DFT results

Crystal, Symmetry, Method, Hole density-of-states effective mass [m_e], Nv at 300 K [cm^-3], Splitting of the top two valence bands [eV]
TlNbOBr4, #5, r2SCAN+rVV10, 0.87, 2e+19, 0.63